Q: What does HSE give for Yb3SbI2Br in P4/mmm?
A: The calculated E<sub>g</sub> (direct) is 1.21 eV, the bandgap calculated with spin–orbit coupling (SOC) is 0.99 eV and the calculated SOC-corrected minimum direct gap is 0.99 eV.